Calculated properties

lanthanum molybdenum oxide (LaMoO3) in #62, temperature: 300 / Boltzmann equation in r2SCAN+U / mean width of the phonons, as a share of their frequency, in r2SCAN+U at 300 K: 2.2 % / share of the lattice thermal conductivity that is tunnelling between modes at 300 K by the Boltzmann equation in r2SCAN+U: 7.13 %